r²SCAN+D3(BJ) predicts that SbSeBr (R3m) has a lowest q = 0 optical phonon frequency ν_opt (minus sign if imaginary) of 74.38 cm⁻¹. derived from G₀W₀@HSE06 predicts that Zn2SeS (P-4m2, tetragonal) has an E_g(G0W0) − E_g(HSE06) of 0.65 eV. r²SCAN predicts that CrCuTl2S4 (Fddd, orthorhombic) has a NN Cr–S separation of 2.14 angstrom, a NN Cu–S separation of 2.29 angstrom and a NN Tl–S separation of 3.19 angstrom. r²SCAN+U+rVV10 gives VInCsCl6 (P312, trigonal) an energy above the convex hull of 30 meV atom⁻¹ and a ρ of 2.99 g/cm³. r²SCAN+U gives Mo2CeKO8 (P-3m1, trigonal) a μ_0M_s of 0.049 T. r²SCAN gives rubidium uranyl nitrate (R-3c, rhombohedral) a calculated minimum vertical gap between the valence and conduction bands of 3.05 eV and a calculated fundamental gap including spin–orbit effects of 2.70 eV. r²SCAN gives Cu5Ni5Y2 (Pmmm, orthorhombic) an ε_2^inter(0.5 eV) of 75, an ε_2^inter(0.75 eV) of 63, an ε_2^inter(1 eV) of 47, an ε_2^inter(1.25 eV) of 40, an ε_2^inter(1.5 eV) of 32 and an ε_2^inter(2 eV) of 18. HSE06 with spin–orbit coupling gives Ca3Te2S (P-3m1, trigonal) an intrinsic a-axis conductivity normalised by the relaxation time τ at 900 K of 6.2e-05 ×10¹⁸ per Ω m s and an undoped electrical conductivity over relaxation time along the c axis at 900 K of 3.7e-05 ×10¹⁸ per Ω m s. r²SCAN predicts that WZn2MgO6 (R3, rhombohedral) has a cell volume per atom of 11 Å3/atom. r²SCAN gives Co2SiP (P2_1/c, monoclinic) an avg. Im ε_inter for λ from 800 to 2500 nm of 13. r²SCAN gives Ga3Rh2Ru (P-3m1, trigonal) a spectral reflectance R(λ) at 450 nm of 47 %, a spectral reflectance R(λ) at 550 nm of 47 %, a spectral reflectance R(λ) at 633 nm of 46 % and a spectral reflectance R(λ) at 650 nm of 45 %. r²SCAN+rVV10 predicts that Si0.66Zr0.19La0.15O1.497N0.285 glass (remark: a learned potential made the glass) has a Cahill-Pohl minimum thermal conductivity at 300 K of 1.0 W m-1 K-1, a κ_min (Cahill-Pohl, high-T limit) of 1.1 W m-1 K-1, a longitudinal acoustic velocity of 5.56 km s⁻¹ and a shear sound velocity of 3.04 km s⁻¹. r²SCANh gives CoP2 (P21/c) an enthalpy of formation of -0.5 eV per atom. r²SCAN+rVV10 gives boron nitride (P-6m2, hexagonal) (absolute temperature 600 K) a κ_L of 130 W m-1 K-1, a phonon thermal conductivity of the isotopically pure crystal of 140 W m-1 K-1, a lattice thermal conductivity including grain-boundary scattering (100 nm grains) of 90 W m-1 K-1, a thermal diffusivity of the lattice of 38 mm²/s, a C_V of 3.31 MJ/(m³ K) and a heat-capacity-weighted anharmonic linewidth-to-frequency ratio in percent of 0.85. r²SCAN with HSE06 band edges gives Co_Nb in NbCu3Se2S2 (Cmm2, orthorhombic) (Δμ at the growth limit of lowest defect ΔH_f) a defect formation energy at mid-gap of 0.77 eV. r²SCAN gives IrAsTe (P2_1/c, monoclinic) an occupation n_5d per Ir atom of 8.0, a DOS-weighted average of E − E_VBM over occupied Ir 5d states of -3.35 eV, an occupation n_4s per As atom of 1.7, a DOS-weighted average of E − E_VBM over occupied As 4s states of -11.62 eV, an occupation n_4p per As atom of 3.4 and a DOS-weighted average of E − E_VBM over occupied As 4p states of -4.11 eV. r²SCAN gives AuAg2GeS4 (I-42m, tetragonal) (remark: metallic, and in good metals electrons carry most of the heat) a K/G of 3.94, a longitudinal speed of sound of 3.95 km s⁻¹, a shear wave velocity of 1.72 km s⁻¹, an average sound velocity of 1.94 km s⁻¹, a Debye temperature θ_D of 206 K and a glass limit of κ_lat of 0.52 W m-1 K-1. r²SCAN predicts that Ga4Zn5Mg2 (Immm, orthorhombic) (remark: elastically unstable) has an elastic constant C44 of 25.1 GPa, an elastic constant C55 of -11.1 GPa and an elastic constant C66 of 31.0 GPa. HSE06 gives tungsten monohydride (P6_3/mmc, hexagonal) (biaxial ε_∥ = -3%, (0001) plane) a calculated band gap of 0.0 eV. r²SCAN+U gives MnNaK2O4 (P2_1/m, monoclinic) a bulk modulus B_0 of 38 GPa. r²SCAN predicts that Ti4Mn5Al (P4/mmm) has a ratio of absorption cross-section to particle volume for a small sphere suspended in water at wavelengths of 400 to 700 nm of 13 μm²/μm³ and a ratio of absorption cross-section to particle volume for a small sphere suspended in water at wavelengths of 700 to 1350 nm of 6.4 μm²/μm³. PET-OMat-S (machine-learned potential) gives AgPd2Sc (P4/mmm, tetragonal) (lattice fixed to that of ScPd2Cu) a lowest q = 0 optical phonon frequency ν_opt (minus sign if imaginary) of 142.3 cm⁻¹. PBEsol gives NiCo2Fe3Mn6 (Cm, monoclinic) (Cm-ordered, unlike-pair fraction 67%) an electronic DOS in a window of about ±0.4 eV centered on the Fermi energy of 1.323 states/eV per atom. r²SCAN+rVV10 with HSE06 band edges predicts that Er on Tb's site in Sr2TbAlSe5 (Cmc21) (in the growth that favours it most) has a defect formation energy at mid-gap of 0.01 eV.